{"compound": "tetragonal Mg-Mn-Cu-Ga compound MgMnCu4Ga2", "space_group": "P4/mmm", "method": "r2SCAN", "g(EF) [per eV per atom]": 0.25}
{"compound": "monoclinic thallium tin telluride (Tl2Sn3Te4)", "space_group": "C2/m", "method": "r2SCAN+rVV10", "mean atoms-in-molecules (AIM) basin volume for Tl [Å^3]": 35.0, "mean atoms-in-molecules (AIM) basin volume for Sn [Å^3]": 28.3, "mean atoms-in-molecules (AIM) basin volume for Te [Å^3]": 38.2}
{"compound": "orthorhombic Cd17Ge2Te17", "space_group": "Pmm2", "system": "gap: HSE06, wavelength: 589, thickness: 500", "method": "r2SCAN+rVV10 with independent particles and HSE06's gap", "polarization anisotropy of the absorption onset [eV]": 0.27, "linear absorption coefficient at a wavelength of 589 nm [per μm]": 6.37, "photovoltaic efficiency limit for an absorber thickness of 500 nm [%]": 26.4, "high-frequency dielectric constant ε∞ in the independent-particle approximation": 7.98}
{"compound": "orthorhombic cesium bismuth tungsten oxide (CsBiWO6)", "space_group": "Pnma", "method": "r2SCAN", "shear modulus G [GPa]": 63, "E-modulus [GPa]": 154}
{"compound": "tetragonal Rb2HfI2Cl4", "space_group": "I4/mmm", "method": "r2SCAN+rVV10", "Vzz at the Cl nucleus [×10²¹ V/m²]": 4.46, "asymmetry parameter of the electric field gradient at Cl": 0.17, "Cl quadrupolar coupling constant CQ (absolute value) [MHz]": 8.81, "highest nuclear quadrupole resonance frequency of chlorine [MHz]": 4.43}
{"compound": "alpha-YSF", "space_group": "P4/nmm", "method": "r2SCAN", "Fröhlich binding energy for holes [meV]": 91, "electron polaron binding energy (Fröhlich model) [meV]": 66}
{"compound": "tetragonal bismuth manganese iridium oxide (BiMnIrO6)", "space_group": "P4_2nm", "method": "r2SCAN+U", "Vzz at the Bi nucleus [×10²¹ V/m²]": 21.7, "asymmetry parameter of the electric field gradient at Bi": 0.50, "Bi quadrupolar coupling constant CQ (absolute value) [MHz]": 222, "highest nuclear quadrupole resonance frequency of bismuth [MHz]": 36.2, "Vzz at the Mn nucleus [×10²¹ V/m²]": -1.44, "asymmetry parameter of the electric field gradient at Mn": 0.74}
{"compound": "cubic AlSb", "method": "MS2", "Γ-point TO mode frequency [cm^-1]": 323, "experiment": "zone-centre TO phonon = 39.5 meV (single crystal, 300 K, p-type, infrared reflectivity)"}
{"compound": "tetragonal La-Au-Ga compound LaAuGa5", "space_group": "P4/mmm", "method": "r2SCAN", "maximum ρλ over the transport axes [×10⁻¹⁶ Ω m²]": 22.8}
{"compound": "cubic LuHO", "space_group": "F-43m", "method": "r2SCAN", "shear modulus G [GPa]": 85, "E-modulus [GPa]": 214}
{"compound": "orthorhombic rubidium calcium bromide (RbCaBr3)", "space_group": "Pnma", "method": "r2SCAN and r2SCAN+rVV10", "optical dielectric constant": 2.86, "phonon contribution to the static permittivity": 3.55, "optical refractive index": 1.69, "optical anisotropy Δn": 0.006, "reflectivity below the band gap": 0.066, "optical polarizability [Å³ per formula unit]": 15.6}
{"compound": "tetragonal Sr-Ir-Ga compound SrIrGa6", "space_group": "P4/mmm", "method": "r2SCAN", "phonon cutoff energy [meV]": 30}